First-principles data

Ni-Pd compound Ni2Pd5 (I4/mmm) by r²SCAN -> cell volume V (Z = 2) 192.5 Å³